Simulation summary

We ran r2SCAN+rVV10 on ScGe(111)/Ta2GaC(0001) and found that its ideal work of separation is 3.71 J/m2, its minimum interfacial distance is 2.62 angstrom and its interfacial contact potential is -0.92 eV.
When Fm-3m Pt(110) on Im-3m W(111), fit 4 is calculated with r2SCAN+rVV10, the ideal work of separation is 6.34 J/m2, the minimum interfacial distance is 2.55 angstrom and the interfacial contact potential is 1.19 eV.
When TbZn(100)/Al(100) is calculated with r2SCAN+rVV10, the ideal work of separation is 2.42 J/m2, the minimum interfacial distance is 2.87 angstrom and the interfacial contact potential is -1.14 eV.
When Fd-3m Ge(110) on P-4m2 Ga2AsP(112) [zincblende (110)], fit 2 is calculated with r2SCAN+rVV10, the work of separation W_sep is 2.20 J/m2 and the minimum distance across the interface is 2.36 angstrom.
When Ni(111)/GeS(100) is calculated with r2SCAN+rVV10 (remark: this method failed a lab check: work of separation), the ideal work of separation is 1.61 J/m2.
When TaO2(100)/AlF3(01-12) is calculated with r2SCAN+rVV10 (remark: this method failed a lab check: work of separation), the ideal work of separation is 1.49 J/m2.
We ran r2SCAN+rVV10 on rhombohedral GeTe(11-20)/CuGaTe2(110) and found that its ideal work of separation is 0.70 J/m2, its minimum interfacial distance is 2.64 angstrom and its interface dipole Δ is -0.01 eV.
We ran r2SCAN+rVV10 on layered boron nitride-structured BN(0001) with a CoAl(110) overlayer (remark: this method failed its lab check) and found that its ideal work of separation is 0.35 J/m2, its metal–substrate work of adhesion Wa (not exceeding 2σ_metal) is 0.35 J/m2 and its Young–Dupré contact angle is 150 degrees.
We ran r2SCAN+rVV10 on CaS(100)/AlInP2(001) [zincblende (100)] and found that its ideal work of separation is 0.887 J/m2, its minimum interfacial distance is 2.92 angstrom and its interface dipole Δ is -1.19 eV.
When Pm-3m PaIr3(100) on I4/mcm Co2B(101) is calculated with r2SCAN+rVV10, the ideal work of separation is 4.73 J/m2, the minimum interfacial distance is 2.17 angstrom and the interfacial contact potential is 0.65 eV.
When I-42d ZnSnAs2(110) on F-43m CuI(110) is calculated with r2SCAN+rVV10, the work of separation W_sep is 0.92 J/m2, the minimum distance across the interface is 2.31 angstrom and the interface dipole Δ is 0.13 eV.
When CoSn2(110)/Pt(100) is calculated with r2SCAN+rVV10, the ideal work of separation is 3.62 J/m2, the minimum interfacial distance is 2.63 angstrom and the interfacial contact potential is -1.22 eV.
We ran r2SCAN+rVV10 on Pmn21 AgCu2PS4(010) on C2/c BiVO4(110) and found that its ideal work of separation is 0.409 J/m2, its minimum interfacial distance is 2.02 angstrom and its interface dipole Δ is 0.565 eV.
We ran r2SCAN+rVV10 on Pm-3m YMg(110) on Pnma YF3(010) (remark: this method failed a lab check: work of separation) and found that its ideal work of separation is 0.69 J/m2.
We ran r2SCAN+rVV10 on I4/mcm TlInTe2(110) on P42/mnm SnO2(110) and found that its ideal work of separation is 0.377 J/m2, its minimum interfacial distance is 2.71 angstrom and its interface dipole Δ is -1.44 eV.
When Sr(10-10)/Pd2B(110) is calculated with r2SCAN+rVV10, the ideal work of separation is 2.36 J/m2, the minimum interfacial distance is 2.81 angstrom and the interfacial contact potential is -1.74 eV.
When Nb5Ge3(110)/Au(111) is calculated with r2SCAN+rVV10, the ideal work of separation is 3.21 J/m2, the minimum interfacial distance is 2.69 angstrom and the interfacial contact potential is -1.30 eV.
When KBr(001) with an Au(001) overlayer is calculated with r2SCAN+rVV10 (remark: this method failed a lab check: a work of adhesion's change between two substrates), the ideal work of separation is 0.45 J/m2, the metal–substrate work of adhesion Wa (not exceeding 2σ_metal) is 0.45 J/m2 and the Young–Dupré contact angle is 133 degrees.
We ran r2SCAN+rVV10 on Ag(111)/SrZnO2(001) (remark: this method failed a lab check: work of separation) and found that its ideal work of separation is 1.09 J/m2.
We ran r2SCAN+rVV10 on B-terminated ScB2(11−21) with a Mg(0001) overlayer and found that its ideal work of separation is 2.62 J/m2, its metal–substrate work of adhesion Wa (not exceeding 2σ_metal) is 1.33 J/m2, its Young–Dupré contact angle is 0 degrees and its interfacial separation is 1.51 angstrom.
We ran r2SCAN+rVV10 on TaO2(110)/YPt2(111) and found that its ideal work of separation is 2.62 J/m2, its minimum interfacial distance is 2.17 angstrom and its interfacial contact potential is -0.33 eV.
We ran r2SCAN+rVV10 on PbWO4(101) with an Ag(001) overlayer (remark: this method failed a lab check: a work of adhesion's change between two substrates) and found that its ideal work of separation is 0.51 J/m2, its metal–substrate work of adhesion Wa (not exceeding 2σ_metal) is 0.51 J/m2 and its Young–Dupré contact angle is 127 degrees.
We ran r2SCAN+rVV10 on TaB(111)/Pr2O2S(0001), fit 2 (remark: this method failed a lab check: work of separation) and found that its ideal work of separation is 2.09 J/m2.
When Pa(101)/TiRu(100) is calculated with r2SCAN+rVV10, the ideal work of separation is 5.33 J/m2, the minimum interfacial distance is 2.70 angstrom and the interfacial contact potential is -0.35 eV.
When Al-terminated Ti2AlN(0001) with a Ca(001) overlayer is calculated with r2SCAN+rVV10, the ideal work of separation is 1.47 J/m2, the metal–substrate work of adhesion Wa (not exceeding 2σ_metal) is 1.10 J/m2, the Young–Dupré contact angle is 0 degrees and the interfacial separation is 2.49 angstrom.
When NbAu2(10-10)/RuAl(110), fit 2 is calculated with r2SCAN+rVV10, the ideal work of separation is 4.69 J/m2, the minimum interfacial distance is 2.44 angstrom and the interfacial contact potential is -0.802 eV.
We ran r2SCAN+rVV10 on AlSb(110)/TaRuSb(110) and found that its ideal work of separation is 2.28 J/m2, its minimum interfacial distance is 2.66 angstrom and its interface dipole Δ is -0.230 eV.
When Ni3S2(10-11)/Cu2CdSnTe4(001) is calculated with r2SCAN+rVV10 (remark: this method failed a lab check: work of separation), the ideal work of separation is 0.67 J/m2.
We ran r2SCAN+rVV10 on BaNiO3(10-10)/SrMg2Sb2(0001) and found that its ideal work of separation is 1.02 J/m2, its minimum interfacial distance is 2.02 angstrom and its interface dipole Δ is -1.59 eV.
We ran r2SCAN+rVV10 on Na(110)/Zr3Te(101) and found that its ideal work of separation is 0.977 J/m2, its minimum interfacial distance is 2.97 angstrom and its interfacial contact potential is -0.558 eV.
We ran r2SCAN+rVV10 on YOF(0001) with an Os(0001) overlayer (remark: this method failed a lab check: a work of adhesion's change between two substrates) and found that its ideal work of separation is 0.57 J/m2, its metal–substrate work of adhesion Wa (not exceeding 2σ_metal) is 0.57 J/m2 and its Young–Dupré contact angle is 148 degrees.
We ran r2SCAN+rVV10 on Y2Ti2O7(110)/MgTi2O5(001) and found that its ideal work of separation is 1.36 J/m2, its minimum interfacial distance is 1.91 angstrom and its interface dipole Δ is -1.03 eV.